Calculated properties

Q: What does DFT-r2SCAN give for Sc3CuAu2 in P4/mmm?
A: The formation energy is -0.66 eV/atom.

Task: estimate the DFT-r2SCAN result for ZnIrCoZr in F-43m.
Answer: largest sphere-integrated spin magnetisation 1.33 μ_B